- Ho2CrO6 (space group C2/c): r²SCAN, quasi-harmonic to first order, at constant pressure, with the electrons' part, if any heat capacity at constant pressure at 300 K by r2SCAN 174.6 J/(mol K)
- Th2Y2SbAs3 (space group R-3m, rhombohedral): PBEsol, quasi-harmonic to first order, at constant pressure heat capacity at constant pressure at 300 K by PBEsol 196.8 J/(mol K)